First-principles data

Calculations on RbAlF4 [Pmmn] with r2SCAN yield a formation energy relative to the convex hull of 0.0 meV/atom, a cohesive energy of 4.96 eV per atom and a density of 3.82 g/cm3.
With r²SCAN+U, we obtain for ZnMnSnO4 [Imma] a formation energy relative to the convex hull of 26 meV/atom, a density of 5.96 g/cm3 and a heat of formation with spin-orbit effects included of -1.877 eV per atom.
Calculations on LiBiIn4S8 [R3m] with r2SCAN yield a formation energy relative to the convex hull of 26 meV/atom, a cohesive energy of 3.44 eV per atom, a density of 4.68 g/cm3 and a heat of formation with spin-orbit effects included of -0.767 eV per atom.
Calculations on marcasite NaO2 with r2SCAN yield a formation energy relative to the convex hull of 0.0 meV/atom, a cohesive energy of 3.11 eV per atom and a density of 2.31 g/cm3. Experiment gives it a density of 2.25 g/cm³ (marcasite type (III), below -77 C).
With r²SCAN+rVV10, we obtain for Ag2(NH3)4SO4 [P-42_1c] a formation energy relative to the convex hull of 43 meV/atom, a cohesive energy of 3.60 eV per atom and a density of 2.89 g/cm3. As measured, it has a density of 2.7695 g/cm³ (single crystal, 293 K).
With r²SCAN+U+rVV10, we obtain for VBr3 [C2/c] a formation energy relative to the convex hull of 30 meV/atom and a density of 4.27 g/cm3. When VBr3 (R-3) is measured, the density is 4.41 g/cm³ (X-ray density).
Calculations on Pd2PuO6 [P-31m] with r2SCAN yield a formation energy relative to the convex hull of 15 meV/atom, a cohesive energy of 4.64 eV per atom, a density of 8.36 g/cm3 and a heat of formation with spin-orbit effects included of -1.502 eV per atom.
Calculations on BaSbSe2F [P-1] with r²SCAN+rVV10 yield a formation energy relative to the convex hull of 0.0 meV/atom, a cohesive energy of 4.20 eV per atom, a density of 5.35 g/cm3 and a heat of formation with spin-orbit effects included of -1.939 eV per atom.
Calculations on Na3PdCr2Se6 [C2/m] with r2SCAN yield a formation energy relative to the convex hull of 44 meV/atom, a cohesive energy of 3.39 eV per atom and a density of 4.98 g/cm3.
Calculations on Ba2Cu2CmNbO8 [P4/mmm] with r²SCAN+U yield a formation energy relative to the convex hull of 0.0 meV/atom, a density of 7.69 g/cm3, a M_tot of 0.00 μB per formula unit and a heat of formation with spin-orbit effects included of -2.628 eV per atom.
With r²SCAN+rVV10, we obtain for HgI2Cl [P1] a formation energy relative to the convex hull of 28 meV/atom, a cohesive energy of 1.65 eV per atom, a density of 5.67 g/cm3 and a heat of formation with spin-orbit effects included of -0.409 eV per atom.
Calculations on Fr3WF7 [P4/mbm] with r²SCAN+U yield a formation energy relative to the convex hull of 0.0 meV/atom and a density of 6.66 g/cm3.